Compound  Symmetry  System  Method  Remark  Result
InZn3CuS5  #1  Zn vacancy defect, Wyckoff site 1a, (x, y, z) = (0.99, 0.4, 0.79), atomic chemical potentials minimizing the defect formation energy  r2SCAN with HSE06 band edges  further charges may be stable  charge-state +2 formation energy (E_F at the VB maximum) 2.60 eV; charge-state +1 formation energy (E_F at the VB maximum) 3.05 eV; charge-state 0 formation energy (E_F at the VB maximum) 2.10 eV; charge-state -1 formation energy (E_F at the VB maximum) 2.11 eV; charge-state -2 formation energy (E_F at the VB maximum) 2.89 eV
Ni3Ta2S8  #55  Ni vacancy defect, Wyckoff site 2a, (x, y, z) = (0, 0, 0), atomic chemical potentials minimizing the defect formation energy  r2SCAN with HSE06 band edges  -  charge-state 0 formation energy (E_F at the VB maximum) 1.89 eV; charge-state -2 formation energy (E_F at the VB maximum) 3.17 eV
rutile TiO2  #136  Si replacing Ti, Δμ at the growth limit of lowest defect ΔH_f  r2SCAN with HSE06 band edges  -  charge-state +2 formation energy (E_F at the VB maximum) 0.43 eV; charge-state +1 formation energy (E_F at the VB maximum) 0.68 eV; charge-state 0 formation energy (E_F at the VB maximum) 0.96 eV
Al2Te5  #12  F replacing Te, Wyckoff 4i, x = 0.41, y = 0, z = 0.12, growth conditions giving the defect its lowest formation energy  r2SCAN+rVV10 with HSE06 band edges  further charges may be stable  charge-state +1 formation energy (E_F at the VB maximum) 0.70 eV; charge-state -1 formation energy (E_F at the VB maximum) 2.41 eV; charge-state -2 formation energy (E_F at the VB maximum) 3.40 eV; charge-state -3 formation energy (E_F at the VB maximum) 4.56 eV
Li3TlTiS4  P-43m  S vacancy, in the growth that favours it most  r2SCAN+rVV10 with HSE06 band edges  further charges may be stable  charge-state +2 formation energy (E_F at the VB maximum) -0.18 eV; charge-state +1 formation energy (E_F at the VB maximum) 0.49 eV; charge-state 0 formation energy (E_F at the VB maximum) 3.10 eV
KF·2H2O  #26  F vacancy defect, Δμ at the growth limit of lowest defect ΔH_f  r2SCAN+rVV10 with HSE06 band edges  -  charge-state +1 formation energy (E_F at the VB maximum) -3.31 eV; charge-state -1 formation energy (E_F at the VB maximum) 7.65 eV
CuLa3SiS7  #173  Al replacing Si, Δμ at the growth limit of lowest defect ΔH_f  r2SCAN with HSE06 band edges  further charges may be stable  charge-state +1 formation energy (E_F at the VB maximum) 0.69 eV; charge-state 0 formation energy (E_F at the VB maximum) 0.34 eV; charge-state -1 formation energy (E_F at the VB maximum) 0.79 eV
Ag2ZnSnS4  I-4  S vacancy, in the growth that favours it most  r2SCAN with HSE06 band edges  further charges may be stable  charge-state +2 formation energy (E_F at the VB maximum) 0.69 eV; charge-state +1 formation energy (E_F at the VB maximum) 1.40 eV; charge-state 0 formation energy (E_F at the VB maximum) 1.35 eV